{"formula": "Ag2HgSiS2Se2", "sg": "C2", "xc": "HSE", "calculated VBM–CBM gap [eV]": 1.28}
{"formula": "KLi3U2Se6", "sg": "C2/m", "xc": "r²SCAN+rVV10", "mean Bader effective charge Q_B of K [e]": 0.78, "mean Bader effective charge Q_B of Li [e]": 0.90, "mean Bader effective charge Q_B of U [e]": 1.95, "mean Bader effective charge Q_B of Se [e]": -1.23}